DFT results

At the r2SCAN+rVV10 level, Cs$_{6}$Au$_{2}$OBr$_{2}$ (C2/m, No. 12) shows a Cs 5p orbital occupancy per atom of 6.0, an occupied Cs 5p band center relative to the valence band maximum of -8.66 eV, an Au 5d orbital occupancy per atom of 10, an occupied Au 5d band center relative to the valence band maximum of -2.40 eV, an O 2p orbital occupancy per atom of 5.4 and an occupied O 2p band center relative to the valence band maximum of -0.06 eV.
According to r2SCAN+rVV10, Sr2Pt3AgBi4 (P-4m2) has a DOS at the Fermi level of 0.33 per eV per atom.
At the GGA-PBEsol level, SrLiBi (P$\bar{6}$m2, No. 187) shows a bulk modulus K of 30 GPa.
According to r2SCAN+rVV10, NdCd(100) (Pm$\bar{3}$m)/HfSiO$_{4}$(101) (I4$_{1}$/amd) has a minimum interfacial distance of 2.40 Å and an interfacial dipole of 1.06 eV.
According to r²SCAN, CrB-type HfNi has a per-axis rms displacement of Hf atoms from equilibrium at 0 K of 0.031 Å and a per-axis rms displacement of Ni atoms from equilibrium at 0 K of 0.043 Å.
According to r²SCAN, La$_{3}$Pd$_{4}$Cu$_{2}$ (C2/m, No. 12) has a Fermi-level DOS projected onto La 5d orbitals (per eV per La atom) of 0.56, a Fermi-level DOS projected onto La 4f orbitals (per eV per La atom) of 0.046, a Fermi-level DOS projected onto Pd 4d orbitals (per eV per Pd atom) of 0.13 and a Fermi-level DOS projected onto Cu 3d orbitals (per eV per Cu atom) of 0.082.
At the r2SCAN + SOC level, Zn$_{3}$Sb$_{2}$ (C2/m, No. 12) (remark: The undoped crystal's own electrons and holes change the coefficient by 10 μV/K or more up to 10²⁰ per cm³ at 300 K, up to 10²⁰ at 600 K and up to 10²⁰ at 900 K, and the second set's often at heavier doping and lower temperature too. Those values, of which some even have their sign reversed, hang on the overlap, and on giving electrons and holes the same relaxation time. r2SCAN can close a real gap. HSE06 gives these bands no gap) shows an intrinsic Seebeck coefficient at room temperature of -28 uV/K, an intrinsic Seebeck coefficient at 600 K of -35 uV/K and an intrinsic Seebeck coefficient at 900 K of -42 uV/K.
At the r²SCAN level, ZnInGa$_{3}$ (I4mm, No. 107) shows an EFG tensor eigenvalue V$_{zz}$ for Zn of -4.03 ×10²¹ V/m², an electric field gradient asymmetry η at the zinc nucleus of 0.02, a magnitude of e²qQ/h at the Zn site of 11.9 MHz, a highest Zn NQR frequency of 3.57 MHz, an EFG tensor eigenvalue V$_{zz}$ for In of 3.53 ×10²¹ V/m² and an electric field gradient asymmetry η at the indium nucleus of 0.08.
At the r2SCAN+rVV10 level, Pr2TiO5 (Pnma) (remark: 4f levels left out) shows a calculated band gap of 3.88 eV.
According to r²SCAN, As$_{4}$O$_{6}$ (Fd$\bar{3}$m, No. 227) has a m$_{e}$* of 1.98 m0.
At the r²SCAN level, Ti$_{3}$Ni$_{4}$Sb$_{4}$ (I$\bar{4}$2m, No. 121) shows a per-axis rms displacement of Ti atoms from equilibrium at 298 K of 0.067 Å, a per-axis rms displacement of Ni atoms from equilibrium at 298 K of 0.069 Å and a per-axis rms displacement of Sb atoms from equilibrium at 298 K of 0.068 Å.
According to MACE-MPA-0 (machine-learned potential), Ti$_{3}$PtN (Pm$\bar{3}$m, No. 221) (at the lattice parameters of Cr$_{3}$PtN) has a min. optical phonon freq. at Γ (imag. as negative) of 195.2 cm-1.
According to HSE, Sc2V4O9 (P-3c1) has a calculated band gap of 2.50 eV.
According to r²SCAN, the (010) surface of TaNiB (Pmmn) (no spin) has an E$_{surf}$ of 3.36 J m⁻².
At the r²SCAN level, La$_{2}$Mg$_{2}$Ru (C2/c, No. 15) shows a Drude plasma energy ħΩ_p of 2.72 eV, a root mean square (RMS) electron velocity on the Fermi surface of 2.87 ×10⁵ m/s, an electrical resistivity times electron MFP of 20.8 ×10⁻¹⁶ Ω m², a minimum unscreened plasma frequency of 2.24 eV, a maximum Drude plasma frequency of 3.21 eV and a resistivity scaling figure of merit ρλ for the best axis of 15.2 ×10⁻¹⁶ Ω m².
According to r²SCAN, the (112) surface of Ca2MnPt3Ge4 (P-4m2) (ending in PtGe over Ca2MnPtGe2) has a Mn magnetic moment (topmost sites, within atomic spheres) of 3.85 μ_B.
According to r2SCAN+rVV10 with HSE06 band edges, an In dopant on a Cd site in CdBeTe$_{2}$ (I$\bar{4}$2d, No. 122) has a spectral width of the emission at room temperature (h⁺ capture, initial q = 0) of 0.33 eV.
According to DD-RSH-CAM, a Sn dopant on a Ga site in zinc-blende GaN (F$\bar{4}$3m, No. 216) (remark: further charges may be stable) has a (+1/0) charge transition level above the VBM of 3.40 eV and a (+1/0) charge transition level below the CBM of 0.03 eV.
According to r2SCAN+rVV10, the (210) surface of rock-salt PbSe (Fm-3m) (ending in PbSe over PbSe) has a directionally averaged tensile surface stress of 0.0 N/m.
According to r²SCAN, UZnGe$_{2}$ (P4/mmm, No. 123) has a net magnetization of 0.00 μ_B/atom.
At the r²SCAN level, ordered Sc$_{2}$S$_{0.5}$Te$_{2.5}$ (C2/m, No. 12) shows a volume of 28.2 Å³/atom.
According to r2SCAN+U, PtCrSbO6 (P42nm) has a Pugh ratio (K/G) of 2.32, a longitudinal acoustic velocity of 6.85 km/s, a transverse sound velocity of 3.58 km/s, an average speed of sound of 4.01 km/s, a Debye temperature of 539 K and a glass limit of κ$_{lat}$ of 1.6 W/(m·K).
At the r2SCAN+rVV10 shifted to the HSE06 gap level, SrSc$_{2}$Se$_{4}$ (Cmcm, No. 63) shows a refractive index n (λ → ∞) of 2.71, an optical dielectric constant of 7.32, a refractive index n (λ = 589 nm) of 3.07, a birefringence Δn at long wavelengths of 0.055, a birefringence Δn at 589 nm of 0.064 and an absorption threshold for vertical transitions at α = 1 μm⁻¹ of 2.01 eV.
According to r²SCAN, Y3Au2Al7 (Cmmm) has a formation energy of -0.61 eV/atom.